Calculated properties

[PBEsol+DMFT] Ag8 Sc2 Ti1 Zr1 in #139: Sommerfeld coefficient γ = 41.48 mJ/(mol K²)
[PBEsol+DMFT] Ag1 Pd2 Sn1 in #225: Sommerfeld coefficient γ = 3.284 mJ/(mol K²)
[PBEsol+DMFT] P3 Rh4 Y1 in #123, lattice fixed to that of CaRh4P3: Sommerfeld coefficient γ = 9.416 mJ/(mol K²)
[PBEsol+DMFT] W2TiSiC4 in P3m1: Sommerfeld coefficient γ = 11.344 mJ/(mol K²)
[PBEsol+DMFT] Cu1 Ru1 in #38: Sommerfeld coefficient γ = 6.122 mJ/(mol K²)
[PBEsol+DMFT] S7 Se1 Ti2 W2 in #156, (0001) plane strained biaxially by -1.5%: Sommerfeld coefficient γ = 4.70 mJ/(mol K²)
[PBEsol+DMFT] Ni8 Zr1 in #139: Sommerfeld coefficient γ = 67.464 mJ/(mol K²)
[PBEsol+DMFT] C1 Mo2 Ta1 in #194: Sommerfeld coefficient γ = 7.404 mJ/(mol K²)
[PBEsol+DMFT] CrB-type MnB: Sommerfeld coefficient γ = 24.30 mJ/(mol K²); vs experiment: MnB (Pnma): Sommerfeld coefficient = 5.48 mJ/(mol K²)
[PBEsol+DMFT] P1 Pd1 S1 in #198: Sommerfeld coefficient γ = 3.204 mJ/(mol K²)
[PBEsol+DMFT] Ni2 Sn1 Ta1 in #225: Sommerfeld coefficient γ = 4.200 mJ/(mol K²)
[PBEsol+DMFT] Nb1 Ti3 in #38, (010) surface plane, slab thickness = 6.3 Å: Sommerfeld coefficient γ = 22.436 mJ/(mol K²)